Calculated properties

| formula | space group | theory | result |
|---|---|---|---|
| GaB2NSb2 | P3m1 | LDA | volume of the unit cell 95.44 Å³; number of atoms in the cell 6 |
| LiSeAsS | Pm | vdW-DF2 | unit cell volume (4 atoms) 94.61 Å³ |
| CuIn4AlS8 | P-42m, no. 111 | HISS+SOC | unit-cell volume 336.1 Å³; number of formula units Z 1; volume per atom 24.01 Å³ |
| NaCl-type CsH | - | PBEsol | unit cell volume (Z = 4) 243.7 Å³ |